DFT results

W2Se3S (space group Pnma) by r2SCAN => unit cell volume 508.3 Å³, number of formula units Z 4
Pd8Zn (space group I4/mmm) by optPBE-vdW => volume of the conventional unit cell 275.6 Å³, number of formula units Z 2
Fe4IrAl5 (space group P4/mmm) by MACE-MPA-0 (machine-learned potential) => conventional cell volume 121.3 Å³, number of formula units Z 1
CaPtO3 (space group P6_3mc) by HSE06 => unit cell volume (10 atoms) 145.4 Å³, volume per atom 14.54 Å³
Ca4Te3S (space group P4/mmm) by r2SCAN+rVV10 => unit-cell volume 238.6 Å³, number of atoms in the cell 8, volume per atom 29.83 Å³
B2 ScRu (space group Pm-3m) by PBE => unit cell volume 33.10 Å³, number of formula units Z 1
Zr4NiRu (space group I422) by mBEEF => volume of the conventional unit cell (Z = 2) 228.8 Å³
LaPd2Zn2 (space group Fmmm) by PBEsol => cell volume V 377.5 Å³, number of formula units Z 4
Sr3CaS2O2 (space group P4/mmm) by SG4 => unit cell volume 173.6 Å³, number of formula units Z 1
Sc3GaN4 (space group R-3m) by PBE => volume of the unit cell (hexagonal axes) 267.1 Å³, number of formula units Z 3, volume per atom 11.13 Å³
Zn2HgSe2Te (space group Cm) by PET-MAD-S 1.6 (machine-learned potential) => unit cell volume (12 atoms) 320.3 Å³
BaTa2O6 (space group C2/m) by PBE => conventional cell volume 289.4 Å³, number of atoms in the cell 18